Computed values

MgIrRhAl intermetallic in F$\bar{4}$3m, No. 216 was studied in MACE-MPA-0 (machine-learned potential), where its conventional cell volume equals 229.2 Å³ and its number of atoms in the cell equals 16.